{"compound": "F₆KMg₂Rb", "space_group": "Fm3̄m", "method": "PBEsol", "mean high-frequency relative permittivity": 2.165, "mean linear thermal expansivity at room temperature [ppm/K]": 18.87, "Grüneisen parameter at room temperature": 1.511, "heat capacity C_p at room temperature [J/(mol K)]": 222.9, "S(298.15 K) [J/(mol K)]": 249.5, "mean long-wavelength refractive index": 1.472}
{"compound": "Al₃BaGe₃H₃Sr₂", "space_group": "R3", "method": "PBEsol", "mean high-frequency relative permittivity": 14.60, "mean linear thermal expansivity at room temperature [ppm/K]": 13.48, "Grüneisen parameter at room temperature": 1.187, "heat capacity C_p at room temperature [J/(mol K)]": 229.3, "S(298.15 K) [J/(mol K)]": 313.2, "mean long-wavelength refractive index": 3.821}
{"compound": "CsI₄Rb₃", "space_group": "Pm3̄m", "method": "PBEsol", "mean high-frequency relative permittivity": 2.864, "mean linear thermal expansivity at room temperature [ppm/K]": 40.98, "Grüneisen parameter at room temperature": 1.620, "heat capacity C_p at room temperature [J/(mol K)]": 210.16, "S(298.15 K) [J/(mol K)]": 484.64, "mean long-wavelength refractive index": 1.692}
{"compound": "GeHfO₄", "space_group": "I4₁md", "method": "PBEsol", "mean high-frequency relative permittivity": 4.772, "mean linear thermal expansivity at room temperature [ppm/K]": 4.308, "Grüneisen parameter at room temperature": 0.975, "heat capacity C_p at room temperature [J/(mol K)]": 112.56, "S(298.15 K) [J/(mol K)]": 111.54, "mean long-wavelength refractive index": 2.184}
{"compound": "AsO₈PY₂", "space_group": "I4̄m2", "method": "PBEsol", "mean high-frequency relative permittivity": 3.485, "mean linear thermal expansivity at room temperature [ppm/K]": 4.367, "CTE perpendicular to c at room temperature [ppm/K]": 3.848, "linear thermal expansivity along c at room temperature [ppm/K]": 5.407, "Grüneisen parameter at room temperature": 0.764, "heat capacity C_p at room temperature [J/(mol K)]": 212.4}
{"compound": "LaLuO₈V₂", "space_group": "I4̄m2", "method": "PBEsol", "mean high-frequency relative permittivity": 4.396, "mean linear thermal expansivity at room temperature [ppm/K]": 3.581, "Grüneisen parameter at room temperature": 0.597, "heat capacity C_p at room temperature [J/(mol K)]": 226.7, "S(298.15 K) [J/(mol K)]": 253.8, "mean long-wavelength refractive index": 2.097}
{"compound": "Cl₃HK₄", "space_group": "Pm3̄m", "method": "PBEsol", "mean high-frequency relative permittivity": 2.487, "Grüneisen parameter at room temperature": 1.724, "heat capacity C_p at room temperature [J/(mol K)]": 199.60, "S(298.15 K) [J/(mol K)]": 311.12, "mean long-wavelength refractive index": 1.577, "n_e − n_o": 0.000}
{"compound": "Ca6As2PI3", "space_group": "C2/m", "method": "PBEsol", "mean high-frequency relative permittivity": 6.470, "mean linear thermal expansivity at room temperature [ppm/K]": 19.43, "Grüneisen parameter at room temperature": 1.496, "heat capacity C_p at room temperature [J/(mol K)]": 293.5, "S(298.15 K) [J/(mol K)]": 463.1, "mean long-wavelength refractive index": 2.544}
{"compound": "CsF₄Rb₃", "space_group": "Pm3̄m", "method": "PBEsol", "mean high-frequency relative permittivity": 2.215, "mean linear thermal expansivity at room temperature [ppm/K]": 35.70, "Grüneisen parameter at room temperature": 1.760, "heat capacity C_p at room temperature [J/(mol K)]": 204.08, "S(298.15 K) [J/(mol K)]": 339.84, "mean long-wavelength refractive index": 1.488}
{"compound": "alpha-ClCs", "system": "under an applied pressure of 3 GPa", "lab value": "ClCs (ClCs structure, Pm-3m) at ambient pressure: linear thermal expansion coefficient 47 10⁻⁶/K (300 K, X-ray diffraction); ClCs (ClCs type, Pm-3m) at ambient pressure: Grüneisen parameter 2.03 (298 K); ClCs (Pm-3m) at ambient pressure: electronic permittivity 2.6 (table mostly at 300 K), heat capacity 52.48 J/(mol K) (300 K), standard entropy 101.17 J/(mol K) (298 K); ClCs (cubic, Pm-3m) at ambient pressure: refractive index 1.64 (single crystal, at 589 nm, 298 K)", "method": "PBEsol", "mean high-frequency relative permittivity": 3.231, "mean linear thermal expansivity at room temperature [ppm/K]": 24.88, "Grüneisen parameter at room temperature": 1.856, "heat capacity C_p at room temperature [J/(mol K)]": 50.74, "S(298.15 K) [J/(mol K)]": 90.14, "mean long-wavelength refractive index": 1.797}
{"compound": "Al₂Cu₃InO₆", "space_group": "C2/m", "method": "PBEsol", "mean high-frequency relative permittivity": 5.552, "mean linear thermal expansivity at room temperature [ppm/K]": 5.590, "Grüneisen parameter at room temperature": 0.930, "heat capacity C_p at room temperature [J/(mol K)]": 225.6, "S(298.15 K) [J/(mol K)]": 231.7, "mean long-wavelength refractive index": 2.356}
{"compound": "rock-salt MgSe", "space_group": "Fm-3m", "lab value": "electronic permittivity 5.95 (rock-salt), heat capacity 47.98 J/(mol K) (rock salt, 298 K), standard entropy 62.76 J/(mol K) (rock salt, 298 K), refractive index 2.44 (rock salt, at 589 nm)", "method": "PBEsol", "mean high-frequency relative permittivity": 6.635, "mean linear thermal expansivity at room temperature [ppm/K]": 16.78, "Grüneisen parameter at room temperature": 1.708, "heat capacity C_p at room temperature [J/(mol K)]": 48.24, "S(298.15 K) [J/(mol K)]": 66.22, "mean long-wavelength refractive index": 2.576}